DFT results

Calculations on HfPd5Si (space group P4/mmm) with r²SCAN (remark: metallic, and in good metals electrons carry most of the heat) yield a ratio of bulk modulus to shear modulus of 2.68, a longitudinal sound velocity of 5.01 km/s, a transverse elastic wave velocity v_t of 2.50 km/s, a mean sound speed of 2.80 km/s, a Debye temperature θ_D of 335 K and a minimum phonon thermal conductivity of 0.89 W m⁻¹ K⁻¹.
Calculations on tetragonal Pt4MgSr2Si3 (space group P-4m2, tetragonal) with r²SCAN (remark: metallic, and in good metals electrons carry most of the heat) yield a ratio of bulk modulus to shear modulus of 3.81, a longitudinal sound velocity of 4.09 km/s, a transverse elastic wave velocity v_t of 1.80 km/s, a mean sound speed of 2.04 km/s, a Debye temperature θ_D of 228 K and a minimum phonon thermal conductivity of 0.60 W m⁻¹ K⁻¹.